DFT results

C9H6CrO3 [P21/m]
functional: r2SCAN+rVV10
band-gap shift per unit pressure: -42.7 meV/GPa
theoretical V(dE_g/dV): 0.53 eV
theoretical volume deformation potential of the minimum direct band gap: 0.52 eV
hydrostatic bulk modulus: 12.4 GPa